1. CuKCl₂ in I4̄2d: CHGNet 0.3.0 (machine-learned potential) unit-cell volume 396.7 Å³, number of formula units Z 4
2. WAs₂ in Cmc2₁: PET-MAD-S 1.6 (machine-learned potential) cell volume (12 atoms) 206.5 Å³
3. Zn₂PdTa in P4/mmm: SevenNet-0 (machine-learned potential) (remark: doubtful: it relaxed to a cell whose proportions differ from the given one's by over 8%) conventional cell volume (Z = 1) 61.70 Å³
4. 2H-SiC in P63mc: PBE+rVV10L volume of the conventional unit cell (Z = 2) 41.85 Å³
5. PuCr₄S₈ in R3̄m: r2SCAN meta-GGA unit cell volume (hexagonal axes) 776.5 Å³, number of formula units Z 3
6. Co₃TaSc₂ in Cmmm: optB88-vdW conventional cell volume (Z = 2) 178.2 Å³, volume per atom 14.85 Å³
7. Pd₄Pt₃ in R3: r2SCAN+rVV10 unit cell volume (hexagonal axes, Z = 3) 311.8 Å³
8. NbHfVC₃ in P3m1: GGA-PBEsol unit-cell volume (Z = 1) 63.83 Å³
9. VMgNaO₄ in Cmcm: r2SCAN meta-GGA unit cell volume (28 atoms) 332.1 Å³, volume per atom 11.86 Å³
10. GaAgCs₂Br₆ in P2₁/m: r2SCAN+rVV10 conventional cell volume (20 atoms) 716.0 Å³
11. BaZrNbSe5 in P-1: r2SCAN meta-GGA unit cell volume 1863 Å³, number of formula units Z 8
12. Ni₂MgLa₂ in P4/mbm: r2SCAN meta-GGA unit cell volume 226.5 Å³, number of formula units Z 2, volume per atom 22.65 Å³
13. In5NP4 in I-4: r2SCAN meta-GGA cell volume V 466.3 Å³, number of formula units Z 2
14. Hf₂Sc₂N in P4/mmm: r2SCAN meta-GGA cell volume (5 atoms) 92.55 Å³, volume per atom 18.51 Å³
15. PtWNb₆ in I4/mmm: r2SCAN meta-GGA volume of the conventional unit cell (Z = 2) 277.5 Å³
16. Co₃Ru₂ in C2/m: r2SCAN meta-GGA (remark: doubtful) conventional cell volume (Z = 2) 122.4 Å³, volume per atom 12.24 Å³
17. HgSnGePAs in Pm: PET-MAD-S 1.6 (machine-learned potential) volume of the unit cell (Z = 1) 124.5 Å³
18. CdO in Fm-3m: r2SCAN+rVV10 unit cell volume 103.0 Å³, number of atoms in the cell 8
19. Ir₆CrTi in P4/mmm: GGA-PBEsol unit cell volume 110.1 Å³, number of formula units Z 1
20. Ga₂AgSr₃ in Cmmm: r2SCAN meta-GGA unit cell volume 351.5 Å³, number of formula units Z 2, volume per atom 29.29 Å³
21. AuSc₂Zn in Fm3̄m: PET-OMAD-S (machine-learned potential) conventional cell volume 294.7 Å³, number of atoms in the cell 16
22. TiScRbO₄ in P2₁/m: r2SCAN+rVV10 volume of the unit cell 201.0 Å³, number of formula units Z 2
23. double perovskite AgCs₂SbCl₆: revPBE+D3(BJ) cell volume V 1257 Å³, number of formula units Z 4
24. PbNiNa₂O₄ in P2/m: GGA-PBEsol unit cell volume 94.99 Å³, number of formula units Z 1